Simulation summary

Calculations on LiNd2OsO6 in P21/c with r²SCAN yield a size of the spin moment μ_S per osmium atom with spin-orbit interaction, neglecting 4f moments of 1.31 μB.